First-principles data

1. ordered Mg₀.₄Cd₀.₆Se (space group Cm): PET-OMat-S (machine-learned potential) unit-cell volume (20 atoms) 573.2 Å³
2. Tl2O3 (space group Ia-3): DFT (r2SCAN) unit-cell volume (80 atoms) 1193 Å³
3. Rh₄₀Be₁₉Si₂₁ (space group I4/m): DFT (r2SCAN) unit-cell volume 1854 Å³, number of atoms in the cell 160
4. MgYAlGe₂ (space group P3m1): WC unit-cell volume (5 atoms) 106.6 Å³